- Sc2CF2 (P-3m1): DFT (r2SCAN) unit-cell volume 62.80 Å³, number of formula units Z 1
- Ca<sub>2</sub>VSbO<sub>6</sub> (Cmc2<sub>1</sub>): DFT (r2SCAN) volume of the conventional unit cell 591.6 Å³, number of formula units Z 4